Simulation summary

GGA-PBE predicts that Ti3V3Al2C4 (space group P3m1) has a volume of the unit cell of 141.4 Å³, a number of formula units Z of 1 and a volume per atom of 11.78 Å³. MACE-MPA-0 (machine-learned potential) gives Hf₂TaTiO₈ (space group Pm) a cell volume (Z = 1) of 132.4 Å³. r²SCAN gives wurtzite MgSe (space group P6₃mc) a volume of the conventional unit cell (Z = 2) of 104.8 Å³. SevenNet-0 (machine-learned potential) predicts that Pd₉CuSn₂ (space group P4/mmm) has a volume of the unit cell of 192.2 Å³, a number of formula units Z of 1 and a volume per atom of 16.01 Å³. r²SCAN predicts that SnTaV₃O₁₂ (space group R3c) has a unit cell volume (hexagonal axes) of 1727 Å³, a number of formula units Z of 6 and a volume per atom of 16.93 Å³. PET-OMAD-S+D3(BJ) (machine-learned potential) gives In₂SeS (space group P3̄m1) a volume of the unit cell of 208.5 Å³ and a number of formula units Z of 2. PET-OMAD-S (machine-learned potential) predicts that LuRu₂Sn (space group Fm3̄m) has a conventional cell volume (16 atoms) of 269.1 Å³. GGA-PBEsol predicts that Cs₂LiInCl₆ (space group Fm3̄m) has a conventional cell volume (40 atoms) of 1068 Å³. r²SCAN gives Pb₄Ir₃WO₁₄ (space group R3̄m) a unit cell volume (hexagonal axes, Z = 3) of 844.8 Å³. rev-vdW-DF2 gives HfZr₂Se₃Te₂S (space group Cm) a cell volume of 484.2 Å³ and a number of formula units Z of 2. r²SCAN predicts that Sn₂Cu (space group I4/mcm) has a conventional cell volume (12 atoms) of 250.0 Å³. GGA-PBEsol gives Ni₄InBi (space group P6̄m2) a volume of the unit cell (Z = 1) of 84.66 Å³. r2SCAN+rVV10 predicts that Ba₂SrBi₂ (space group Ibam) has a conventional cell volume (20 atoms) of 919.0 Å³ and a volume per atom of 45.95 Å³. r²SCAN gives Ti₄MoAl (space group Cmmm) a cell volume V of 195.6 Å³, a number of atoms in the cell of 12 and a volume per atom of 16.30 Å³. PBE+D3(BJ) gives AuAlTeSe (space group Pmm2) a unit cell volume of 94.85 Å³ and a number of atoms in the cell of 4. rigid-ion Morse (force field) predicts that ordered Sn₀.₂₅Si₀.₇₅O₂ (space group P2/m) has a unit-cell volume (12 atoms) of 110.2 Å³ and a volume per atom of 9.180 Å³. GGA-PBE predicts that ScAg2 (space group I4/mmm) has a unit cell volume (Z = 2) of 113.9 Å³. HSE predicts that Ca₃SnS₄ (space group Pm3̄m) has a unit cell volume (8 atoms) of 188.7 Å³. optB88-vdW predicts that TiTaWN3 (space group Pm) has a volume of the unit cell of 123.8 Å³ and a number of formula units Z of 2. r²SCAN predicts that Pa₃Pt₂Si₄ (space group P6̄2m) has a cell volume V of 173.2 Å³, a number of formula units Z of 1 and a volume per atom of 19.24 Å³. LAK gives PbVO₂(SeO₃)F (space group Pbca) a unit cell volume (Z = 8) of 1068 Å³. r2SCAN+rVV10 predicts that Ca₃AgBi₂ (space group Pnma) has a unit cell volume (24 atoms) of 719.8 Å³. GGA-PBEsol gives Au₄C₃ (space group R3̄m) a unit cell volume (hexagonal axes, 21 atoms) of 296.1 Å³. MACE-MPA-0 (machine-learned potential) gives BaHfSiO₅ (space group C2/c) a cell volume V (Z = 4) of 468.5 Å³ and a volume per atom of 14.64 Å³.